crystal  space group  functional  density [g/cm³]  decomposition energy (negative if stable) [meV atom⁻¹]
CuSe2Br  P21/c  r2SCAN+D4  4.93  -25